Compound	Symmetry	Method	Molar heat capacity at constant volume at 50 K [J/(mol K)]	Molar heat capacity at constant volume at 100 K [J/(mol K)]	Molar heat capacity at constant volume at 200 K [J/(mol K)]	Molar heat capacity at constant volume at 298 K [J/(mol K)]	Molar heat capacity at constant volume at 600 K [J/(mol K)]	Molar heat capacity at constant volume at 1000 K [J/(mol K)]	measured
BeGeP2	I-42d	DFT-r2SCAN	10.0	30.4	62.4	78.4	93.6	97.2	-
CoSc2TiO6	R3	r²SCAN+U	16	64	147	190	232	243	-
Cs3RhO3	Cmcm	r²SCAN+rVV10	76.3	114.8	142.1	154.7	168.0	172.2	-
scheelite-type CaZnF4	-	DFT-r2SCAN	26.4	65.4	111.0	129.0	144.0	147.6	-
AgRhS2	P2_1/m	DFT-r2SCAN	24.4	47.6	77.2	88.4	96.8	98.8	-
MgRh2SnO6	R3	DFT-r2SCAN	16	57	135	182	229	242	-
Sr5MnS6	C2/m	r²SCAN+rVV10	94	196	264	282	295	298	-
TaS3 (tantalum trisulphide)	P2_1/m	r²SCAN+rVV10	14.8	42.4	76.0	87.6	96.4	98.4	-
Sr4PbI4	C2/m	r²SCAN+rVV10	146.7	198.9	217.8	221.4	224.1	224.1	-
BaAg2Ge2	I4/mmm	DFT-r2SCAN	64.5	102.0	118.0	121.5	124.0	124.5	-
CsTmCoS3	Cmcm	r²SCAN+rVV10	48.6	90.0	127.2	138.6	147.0	148.8	-
Sr2As	I4/mmm	r²SCAN+rVV10	39.6	62.1	71.4	73.2	74.4	74.7	-
Li2BeSiTe4	I-4	r²SCAN+rVV10	64.8	105.6	156.0	176.8	193.6	197.6	-
La2YScS6	P2_1/c	DFT-r2SCAN	64	144	211	230	244	248	-
Ti11Se4	C2/m	DFT-r2SCAN	58	195	310	344	366	370	-
CaYCuTeS2	Cmcm	DFT-r2SCAN	46.2	96.0	131.4	141.0	147.6	148.8	-
L10 MnIr	-	DFT-r2SCAN	11.4	29.6	43.0	46.6	49.0	49.6	-
BaW2TeO9	P2_1	DFT-r2SCAN	60	121	199	243	296	313	-
As2O2Cl6	P2_1/c	r²SCAN+rVV10	74	126	184	211	238	245	-
K2GdF5	Pnma	DFT-r2SCAN	46.4	107.2	163.2	180.8	194.4	197.6	-
trirutile ferrous tantalate (FeTa2O6)	-	r²SCAN+U	27.0	71.1	136.8	171.0	207.9	217.8	-
Al5As3S3	Pmm2	DFT-r2SCAN	51	119	202	236	264	271	-
MoRu3	Pmm2	DFT-r2SCAN	18.8	58.8	86.4	93.6	98.0	99.2	-
Nb4NiSi	P4/mcc	DFT-r2SCAN	27.0	79.2	123.0	136.2	145.8	148.2	-
Tb2GeB2O8	Pbcn	DFT-r2SCAN	30	78	153	207	281	307	-
AuPClF3	Pnma	r²SCAN+rVV10	46.8	75.0	103.8	118.8	138.6	145.2	-
BaZnSnF6	P3	DFT-r2SCAN	61.2	123.3	182.7	203.4	218.7	222.3	-
HgSO4	Pmn21	DFT-r2SCAN	34.2	57.6	83.4	102.0	130.2	141.6	heat capacity 102.3 J/(mol K) (298 K)
MnPdAsO6	C2/c	r²SCAN+U	12.6	47.7	116.1	158.4	204.3	216.9	-
Ba2SrS3	P-3m1	r²SCAN+rVV10	53.4	105.6	135.6	142.8	148.2	148.8	-
Ba2RhNbO6	P63/mmc	DFT-r2SCAN	40	94	164	199	234	244	-
Cs3MnF7	P4/mbm	r²SCAN+U	101	157	213	239	264	271	-